First-principles data

| formula | space group | functional | result |
|---|---|---|---|
| MgRb2Sb4O12 | R-3, No. 148 | r²SCAN+rVV10 | unit cell volume (hexagonal axes) 792.3 Å³; number of formula units Z 3 |
| Na3Cu5O4 | Cm | PBEsol | unit cell volume (24 atoms) 328.3 Å³ |
| Ba-Ir-Pt compound Ba3IrPt | R-3m, No. 166 | r²SCAN+rVV10 | unit cell volume (hexagonal axes) 1224 Å³; number of formula units Z 6 |
| Y-Mg-Pt-Au compound YMgPtAu | F-43m, No. 216 | r2SCAN | unit cell volume 313.6 Å³; number of formula units Z 4 |
| Ti3SbO2 | P-3m1 | LDA+U | unit cell volume 74.69 Å³; number of atoms in the cell 6; volume per atom 12.45 Å³ |
| CaLuTe2 | R-3m | r²SCAN+rVV10 | unit cell volume (hexagonal axes) 347.5 Å³; number of formula units Z 3 |
| barium strontium nickel hydride BaSrNiH4 | Cmcm, No. 63 | PBEsol | unit cell volume (28 atoms) 422.2 Å³ |
| francium lanthanum niobium oxide Fr3LaNb2O8 | P-3m1, No. 164 | r2SCAN | unit cell volume 315.0 Å³; number of formula units Z 1 |
| Mn-Au compound Mn2Au | P6/mmm, No. 191 | PBE | unit cell volume (Z = 1) 44.16 Å³ |
| Mo2W2Se7Te | P3m1, No. 156 | PBE+D3(BJ) | unit cell volume 243.8 Å³; number of atoms in the cell 12 |
| calcium ruthenium nitride CaRuN3 | Cmcm, No. 63 | MACE-MPA-0 (machine-learned potential) | unit cell volume 282.1 Å³; number of formula units Z 4 |
| hafnium zirconium tungsten carbide HfZrWC2 | R3m, No. 160 | HSEsol | unit cell volume (hexagonal axes) 200.5 Å³; number of atoms in the cell 15 |
| Sn-Mg compound SnMg | Fm-3m, No. 225 | optB86b-vdW | unit cell volume 210.8 Å³; number of formula units Z 4; volume per atom 26.35 Å³ |
| cesium iridium antimonide CsIr2Sb2 | I4/mmm, No. 139 | r²SCAN+rVV10 | unit cell volume (Z = 2) 272.7 Å³ |
| Zn4SeS3 | P-43m, No. 215 | r²SCAN+D4 | unit cell volume 160.8 Å³; number of formula units Z 1; volume per atom 20.09 Å³ |
| Sc6GeSi2Se3 | C2/m, No. 12 | r2SCAN | unit cell volume (Z = 2) 497.3 Å³ |
| chromium vanadium fluoride CrVF8 | P1, No. 1 | r²SCAN+U+rVV10 | unit cell volume 1022 Å³; number of atoms in the cell 80; volume per atom 12.78 Å³ |
| Co4GeSi3 | R3, No. 146 | GFN1-xTB (tight binding) | unit cell volume (hexagonal axes) 278.4 Å³; number of formula units Z 3; volume per atom 11.60 Å³ |
| GaIn3P4O16 | C2, No. 5 | r2SCAN | unit cell volume 454.2 Å³; number of formula units Z 2 |
| tantalum tungsten oxide Ta2WO6 | C2/m, No. 12 | r2SCAN | unit cell volume (18 atoms) 202.0 Å³ |
| calcium praseodymium cobalt phosphide CaPrCo4P4 | P4/mmm, No. 123 | r2SCAN | unit cell volume (Z = 1) 146.9 Å³ |
| 1T-germanium(IV) sulfide | P-3m1, No. 164 | optB86b-vdW | unit cell volume (Z = 1) 59.49 Å³ |
| V-W compound V2W | P-3m1, No. 164 | HISS | unit cell volume 41.84 Å³; number of atoms in the cell 3 |
| Zn-Al compound ZnAl | R-3m, No. 166 | r2SCAN | unit cell volume (hexagonal axes, 12 atoms) 182.9 Å³ |